Simulation summary

formula, space group, method, energy above hull [meV/atom], cohesive energy [eV/atom], states at Fermi level [per eV per atom], unenhanced Sommerfeld coefficient [mJ/(mol K²)], density [g/cm³], formation energy with spin-orbit coupling [eV/atom]
Ra3YbNb2O9, P-3m1, r²SCAN, 0.0, 6.18, 0.39, 13.8, 8.63, -3.192